Computed values

At the DFT-PBEsol level, Li2CdGeO4 (C2/m, No. 12) shows a conventional cell volume (Z = 2) of 163.9 Å³.
According to r2SCAN+rVV10, Cs2Rb2HgS2 (R-3m) has a conventional cell volume (hexagonal axes, 21 atoms) of 772.6 Å³ and a volume per atom of 36.79 Å³.
At the SevenNet-0 (machine-learned potential) level, IrRe3 (Pm-3m, No. 221) shows a conventional cell volume (Z = 1) of 59.83 Å³ and a volume per atom of 14.96 Å³.
At the DFT (r2SCAN) level, Mo2C (R-3m) shows a conventional cell volume (hexagonal axes) of 111.3 Å³ and a number of formula units Z of 3.
At the r2SCAN+rVV10 level, Ge5As2Te8 (P-3m1) shows a conventional cell volume of 403.9 Å³ and a number of formula units Z of 1.
According to DFT-PBE, ScAlN2 (R-3m) has a conventional cell volume (hexagonal axes, 12 atoms) of 119.7 Å³.
According to DFT (r2SCAN), ZnAu2(SO4)4 (Fdd2, No. 43) has a conventional cell volume of 2517 Å³ and a number of atoms in the cell of 184.
According to DFT-PBE, LiCrS2 (P-3m1, No. 164) (remark: not the ground state) has a conventional cell volume (4 atoms) of 64.06 Å³.